Simulation summary

Compound & Symmetry & Case & Functional & Result \\
\hline
Sr2InAlS5 & Cmc2_1 & n-type conduction & HSE06 + SOC & largest ratio of power factor to scattering time at 300 K with a thermopower of at least 100 μV/K in magnitude 2.6 ×10¹⁰ W/(m K² s) \\
AgCd2AlTe4 & I-42m & electrons & HSE06 + SOC & peak τ-scaled power factor σS²/τ at 300 K 1.4 ×10¹⁰ W/(m K² s); peak τ-scaled power factor σS²/τ at 600 K 3.7 ×10¹⁰ W/(m K² s); peak τ-scaled power factor σS²/τ at 900 K 7.9 ×10¹⁰ W/(m K² s) \\
2H-AgInO2 & P63/mmc & holes & HSE06 + SOC & peak τ-scaled power factor σS²/τ at 300 K 48 ×10¹⁰ W/(m K² s); peak τ-scaled power factor σS²/τ at 600 K 80 ×10¹⁰ W/(m K² s); peak τ-scaled power factor σS²/τ at 900 K 100 ×10¹⁰ W/(m K² s) \\
LiBiO2 & Ibam & holes & r2SCAN + SOC & peak τ-scaled power factor σS²/τ at 300 K 13 ×10¹⁰ W/(m K² s); peak τ-scaled power factor σS²/τ at 600 K 20 ×10¹⁰ W/(m K² s); peak τ-scaled power factor σS²/τ at 900 K 23 ×10¹⁰ W/(m K² s) \\
BaAg2SiTe3S & Cm & n-type conduction & HSE06 + SOC & peak τ-scaled power factor σS²/τ at 300 K 5.1 ×10¹⁰ W/(m K² s); peak τ-scaled power factor σS²/τ at 600 K 16 ×10¹⁰ W/(m K² s); peak τ-scaled power factor σS²/τ at 900 K 28 ×10¹⁰ W/(m K² s) \\